Simulation summary

orthorhombic ZrGeHf4O12 in I222 by GGA-PBE → unit cell volume 852.7 Å³, number of formula units Z 2
Ga2ClBr5 in Pm by PET-OMat-S+D3(BJ) (machine-learned potential) → unit-cell volume 262.3 Å³, number of atoms in the cell 8